DFT results

compound & space group & case & method & result \\
\hline
ScZrSb2 & P4/mmm & - & r2SCAN+rVV10 & K0 87 GPa \\
Mg2GaSn2 & Cmc21 & - & DFT-r2SCAN & Im ε_inter at ħω = 3 eV 11; Im ε_inter at ħω = 5 eV 2.3 \\
BiScO3 & R3c & electrons & r2SCAN + SOC & S (300 K, doping 1e+18 cm⁻³) -553 uV/K; S (300 K, doping 1e+19 cm⁻³) -356 uV/K; S (300 K, doping 1e+20 cm⁻³) -173 uV/K; S (300 K, doping 1e+21 cm⁻³) -50 uV/K \\
Cl6Rb2SbTl & P2_1/c & - & r2SCAN+rVV10 & EFG tensor eigenvalue Vzz for Rb -1.87 ×10²¹ V/m²; η of the EFG at Rb 0.60; size of the Rb NMR quadrupolar coupling CQ 6.05 MHz; highest ν_NQR(Rb) 3.20 MHz; EFG tensor eigenvalue Vzz for Tl 3.40 ×10²¹ V/m²; η of the EFG at Tl 0.64 \\
Fe2CuAl3 & P4/mmm & +1.5% uniaxial strain along [110], other dimensions held & DFT-PBEsol & frequency of the lowest Γ-point optical mode (negative values denote imaginary frequencies) 143.2 cm^-1 \\
V7W & R-3m & (0001) surface & DFT-r2SCAN & vacuum work function 3.74 eV \\
Ti3V2Hf3 & Immm & at 8 GPa & mBEEF & near-Fermi-level density of states (DOS, window half-width ≈ 0.2 eV) 1.659 states/eV per atom \\
In3S6Y & P2_1/m & - & DFT-r2SCAN & electron–LO-phonon coupling constant αe 0.778; Eb (electron polaron) 26 meV; electron polaron mass 0.24 mₑ; Fröhlich α (holes) 1.93; hole polaron binding energy 67 meV; m* (hole polaron) 1.9 mₑ \\